DFT results

compound; symmetry; method; result
KNaTcBr6; P-31c; r2SCAN+rVV10; "Na quadrupolar coupling magnitude 0.773 MHz; highest zero-field quadrupole resonance frequency of the Na nuclei 0.387 MHz; principal component of the electric field gradient at the technetium site -0.32 ×10²¹ V/m²; EFG asymmetry parameter η at the Tc site 0.04; Tc quadrupolar coupling magnitude 1.01 MHz; highest zero-field quadrupole resonance frequency of the Tc nuclei 0.168 MHz"
hexagonal Sc2TeSe; P63/mmc; r2SCAN meta-GGA; "principal component of the electric field gradient at the selenium site -1.04 ×10²¹ V/m²; EFG asymmetry parameter η at the Se site 0.00"
Bi8Te9; R-3m; HSE06 hybrid DFT; theoretical band gap with SOC 0.00 eV
film of SrV2O6 (100) [Pnma] on PbSe (111) [Fm-3m]; -; r2SCAN+rVV10; "interface separation energy 0.248 J/m^2; closest atomic contact across the interface 2.69 Å; interface dipole barrier 2.17 eV"